C4H14Cl4CuN2 [P2_1/c, monoclinic] by r²SCAN+rVV10 shifted to the HSE06 gap -> refractive index at 589 nm in a direction 5° from the a axis 1.77, refractive index at 589 nm approximately along c* 1.80, refractive index n_b at 589 nm 1.81
defect chalcopyrite In2HgTe4 by r²SCAN+rVV10 shifted to the HSE06 gap -> n_o(589 nm) 3.73, refractive index n_c at 589 nm 3.80
BaGe7N10 [Pc] by r²SCAN shifted to the HSE06 gap -> n (λ = 589 nm, E at 32° to c) 2.13, refractive index n_b at 589 nm 2.14, refractive index at 589 nm in a direction 16° from the a axis 2.17
EuPS3 [P2_1/c, monoclinic] by r²SCAN shifted to the HSE06 gap -> refractive index at 589 nm in a direction 49° from the a axis 2.35, refractive index n_b at 589 nm 2.35, n (λ = 589 nm, E at 15° to c) 2.41
VNp2Na2S6 [C2/m, monoclinic] by r²SCAN shifted to the HSE06 gap -> refractive index along c* at a wavelength of 589 nm 2.21, a-axis refractive index at 589 nm 3.37, refractive index n_b at 589 nm 3.45
Al8O5(BO4)(BO3)3 [C2/m] by r²SCAN shifted to the HSE06 gap -> refractive index at 589 nm in a direction 31° from the a axis 1.58, n (λ = 589 nm, E at 30° to c) 1.60, refractive index n_b at 589 nm 1.61
ScIrF6 [R-3] by r²SCAN shifted to the HSE06 gap -> n_o(589 nm) 1.64, refractive index n_c at 589 nm 1.66
Cd2TeSe [P-4m2, tetragonal] by r²SCAN+rVV10 shifted to the HSE06 gap -> n_o(589 nm) 2.79, refractive index n_c at 589 nm 2.84